Computed values

Calculations on Tl3Nd2AcTe6 (thallium neodymium actinium telluride) in #12 with r2SCAN+rVV10 yield a m* of holes at 4° from the normal to (001) of 0.22 mₑ and a hole mass transverse to that direction of 0.27 mₑ.

With r2SCAN+rVV10, we obtain for AgSnSbTe3 in #11 a m_h* along b of 0.15 mₑ, a hole mass m_h at 2 degrees from [101] of 0.50 mₑ and a hole mass m_h at 9 degrees from [10−1] of 0.64 mₑ.

With DFT-r2SCAN, we obtain for Na4TaNb3N8 in R-3m a hole effective mass m_h* in the (001) plane of 0.28 mₑ and a m_h* along c of 16 mₑ.

Calculations on AgSbO(SeO3)2 in #63 with r2SCAN+rVV10 yield a hole effective mass along the a axis of 4.0 mₑ, a m_h* along b of 5.1 mₑ and a m_h* along c of 5.9 mₑ.